DFT results

With r²SCAN, we obtain for SrIrO4 (Pbcm) a states at the Fermi level of 0.11 per eV per atom.